First-principles data

Np2Te6ThTl3 in C2/m, no. 12; r²SCAN+rVV10; absolute local spin moment on Th including SOC 0.17 μB; absolute local spin moment on Np including SOC 3.80 μB
FeIr6V in P4/mmm, no. 123; DFT-r2SCAN; absolute local spin moment on Fe including SOC 3.28 μB
AuCl4Fr2 in P4/mmm, no. 123; r²SCAN+rVV10; absolute local spin moment on Au including SOC 0.43 μB
Mg3PuN4 in P2/c; DFT-r2SCAN; absolute local spin moment on Pu including SOC 2.00 μB